When SnGeSi2O8 [Imm2] is calculated with DFT-PBEsol, the cell volume V is 224.1 Å³, the number of formula units Z is 2 and the volume per atom is 9.339 Å³.

When C16H4Cl4As4 [P-1] is calculated with r2SCAN+D3(BJ), the volume of the conventional unit cell (28 atoms) is 428.0 Å³.